First-principles data

[r2SCAN+D3(BJ)] Sn4S7Se (P3m1, trigonal): cell volume V = 280.5 Å³, number of formula units Z = 1
[PET-OMat-S (machine-learned potential)] Pt (I4/mmm, tetragonal): cell volume V = 31.53 Å³, number of atoms in the cell = 2
[GGA-PBEsol] TlAu2Sb (R-3m, rhombohedral): volume of the unit cell (hexagonal axes) = 279.3 Å³, number of atoms in the cell = 12, volume per atom = 23.28 Å³
[r2SCAN+rVV10] Ir2SnSb (Pmc2_1, orthorhombic): unit-cell volume = 150.2 Å³, number of atoms in the cell = 8